| Formula | Space group | Theory | Result |
|---|---|---|---|
| Ba2Sr8Zn | C2/m | r2SCAN | asymmetry parameter η of the Ba EFG tensor 0.35; asymmetry parameter η of the Zn EFG tensor 0.39 |
| SnGe5SeTe5 | Pm, monoclinic | PBEsol | formation energy -0.1 eV per atom |